Calculated properties

1. K$_{3}$Pm$_{2}$TbTe$_{6}$ (C2/m): r²SCAN+rVV10 unit cell volume (Z = 2) 863.0 Å³
2. rock-salt PbSe (Fm-3m): PET-OMat-S (machine-learned potential) unit cell volume (8 atoms) 240.3 Å³, volume per atom 30.04 Å³
3. Ge$_{2}$Y$_{2}$S$_{5}$ (P$\bar{3}$m1): LDA unit cell volume (Z = 1) 193.5 Å³
4. Cu2Au3Sn (P1): r2SCAN (remark: doubtful: the cells may differ in a second way, such as a distortion that only some of them made, so their differences needn't come from the stated change) unit cell volume (Z = 1) 100.0 Å³, volume per atom 16.67 Å³
5. C24H24Cl2N8O4Pt (P-1): r²SCAN+rVV10 unit cell volume (63 atoms) 643.9 Å³
6. Ra$_{2}$DyNbO$_{6}$ (Fm$\bar{3}$m): r2SCAN unit cell volume 623.6 Å³, number of formula units Z 4
7. ScAl$_{2}$Si (Cmcm): SCAN unit cell volume (Z = 4) 270.6 Å³
8. ZnSnS$_{2}$ (Pbca): r2SCAN unit cell volume 791.4 Å³, number of atoms in the cell 32
9. SnSi2C3 (P3m1): PBE unit cell volume (6 atoms) 74.42 Å³
10. RhPtGe (F-43m): r²SCAN+SOC unit cell volume 190.2 Å³, number of formula units Z 4
11. La$_{2}$YNi$_{2}$ (Cmmm): r2SCAN unit cell volume 249.9 Å³, number of atoms in the cell 10
12. Ta$_{2}$V$_{3}$Cu (R$\bar{3}$m): r2SCAN unit cell volume (hexagonal axes, 18 atoms) 261.9 Å³
13. LaAlO3 (Imma): HISS unit cell volume (Z = 4) 214.8 Å³
14. wurtzite CdSe (P6$_{3}$mc): AM05 unit cell volume (Z = 2) 114.2 Å³
15. GdPd$_{2}$Al (Pnma): r2SCAN unit cell volume 298.1 Å³, number of atoms in the cell 16, volume per atom 18.63 Å³
16. MgCdSTe (P3m1): PBE unit cell volume (4 atoms) 118.6 Å³
17. ZrCu (P4/nmm): AM05 unit cell volume 66.97 Å³, number of atoms in the cell 4
18. BiMg15ScSi7O32 (Cm): r²SCAN0 unit cell volume (Z = 2) 1090 Å³
19. Y$_{2}$CO (R$\bar{3}$m): r2SCAN unit cell volume (hexagonal axes, 12 atoms) 184.0 Å³
20. YCoGaTe5 (P-1): r²SCAN+rVV10 unit cell volume 1901 Å³, number of atoms in the cell 64
21. Au$_{3}$Si (Pm$\bar{3}$m): SCAN unit cell volume 66.09 Å³, number of formula units Z 1
22. Au$_{5}$In$_{4}$Bi (P3m1): PET-OMAD-S (machine-learned potential) unit cell volume 226.3 Å³, number of atoms in the cell 10
23. Ag$_{5}$AuSn$_{2}$ (Amm2): PBE unit cell volume 313.4 Å³, number of formula units Z 2
24. Ga$_{4}$SnSe$_{7}$ (Pc): OFR2 unit cell volume (Z = 2) 628.1 Å³